With DFT-r2SCAN, we obtain for ScRu2Sb (Fm-3m, #225) an elastic constant C11 of 362 GPa, an elastic constant C12 of 117 GPa and an elastic constant C44 of 110 GPa. With r2SCAN+U, we obtain for CaW2O6 (P1, #1) an elastic constant C11 of 243 GPa, an elastic constant C12 of 154 GPa, an elastic constant C13 of 68.2 GPa, an elastic constant C22 of 274 GPa, an elastic constant C23 of 70.6 GPa and an elastic constant C33 of 370 GPa. With r2SCAN+rVV10, we obtain for sulfur(VI) fluoride (C2/m, #12) an elastic constant C46 of -1.5 GPa. Calculations on Bi2Ga2Cr2O9 (Pbam, #55) with r2SCAN+U yield an elastic constant C44 of 66.9 GPa, an elastic constant C55 of 46.6 GPa and an elastic constant C66 of 85.9 GPa. Calculations on CaScNi2Si4 (Amm2, #38) with DFT-r2SCAN yield an elastic constant C11 of 229 GPa, an elastic constant C12 of 51.2 GPa, an elastic constant C13 of 110 GPa, an elastic constant C22 of 172 GPa, an elastic constant C23 of 82.0 GPa and an elastic constant C33 of 197 GPa. With DFT-r2SCAN, we obtain for YAu2Al3 (C2/m, #12) an elastic constant C44 of 61.8 GPa, an elastic constant C55 of 35.1 GPa, an elastic constant C66 of 50.6 GPa, an elastic constant C15 of 2.2 GPa, an elastic constant C25 of 4.5 GPa and an elastic constant C35 of -2.1 GPa. Calculations on V5W4Zn (P4/mmm, #123) with DFT-r2SCAN yield an elastic constant C11 of 343 GPa, an elastic constant C12 of 182 GPa, an elastic constant C13 of 146 GPa, an elastic constant C33 of 277 GPa and an elastic constant C66 of 65.1 GPa. With r2SCAN+U, we obtain for Fe6O7F5 (Pm, #6) an elastic constant C44 of 73.4 GPa, an elastic constant C55 of 106 GPa, an elastic constant C66 of 69.8 GPa, an elastic constant C15 of 38.1 GPa, an elastic constant C25 of 3.5 GPa and an elastic constant C35 of 50.9 GPa. Calculations on BaPd6Ge4 (P-6m2, #187) with DFT-r2SCAN yield an elastic constant C11 of 183 GPa, an elastic constant C12 of 105 GPa, an elastic constant C13 of 105 GPa, an elastic constant C33 of 160 GPa and an elastic constant C44 of 39.0 GPa. With DFT-r2SCAN, we obtain for Ca3Ni2 (Cmmm, #65) an elastic constant C44 of 27.9 GPa, an elastic constant C55 of 21.2 GPa and an elastic constant C66 of 23.6 GPa. With DFT-r2SCAN, we obtain for PrAsS (Pnma) an elastic constant C11 of 147 GPa, an elastic constant C12 of 39.2 GPa, an elastic constant C13 of 43.7 GPa, an elastic constant C22 of 166 GPa, an elastic constant C23 of 51.8 GPa and an elastic constant C33 of 143 GPa. With DFT-r2SCAN, we obtain for Ba2MoN3 (P-1, #2) an elastic constant C24 of -1.8 GPa, an elastic constant C25 of 2.1 GPa, an elastic constant C26 of 6.5 GPa, an elastic constant C34 of 10.6 GPa, an elastic constant C35 of -3.7 GPa and an elastic constant C36 of 2.3 GPa.